First-principles data

| Compound | Symmetry | Method | Remark | Result |
|---|---|---|---|---|
| ScZrPTe | R3m, rhombohedral | r2SCAN meta-GGA | - | quadrupole coupling size (Zr) 2.45 MHz; highest NQR line (Zr) 0.734 MHz; field gradient Vzz (P) 0.37 ×10²¹ V/m²; field gradient's asymmetry (P) 0.00; field gradient Vzz (Te) 6.54 ×10²¹ V/m²; field gradient's asymmetry (Te) 0.00 |
| Sc₃Ir₂Cu | Cmmm, orthorhombic | r2SCAN meta-GGA | - | volume 16.7 Å³/atom |
| CsTlNiBr₆ | P312, trigonal | r2SCAN+U+rVV10 | - | energy above hull 59 meV/atom; density 4.42 g/cm³; formation energy with spin-orbit coupling -0.906 eV/atom |
| Ga2SbSe | P4/mmm | r2SCAN+rVV10 | - | bulk modulus 70 GPa |
| AlNi2 | I4/mmm | r2SCAN meta-GGA | without LO-TO splitting | top optical phonon 335 cm-1 |
| ThGe(100)/BaZnF₄(010) interface | - | r2SCAN+rVV10 | - | shortest distance across 2.45 Å; interface dipole 1.22 eV |
| KMgH9C2O10 | P-1 | HSE06 hybrid DFT | - | theoretical band gap 7.03 eV |
| BaPt₅Si₂ | Immm, orthorhombic | r2SCAN meta-GGA | - | bulk modulus 135 GPa |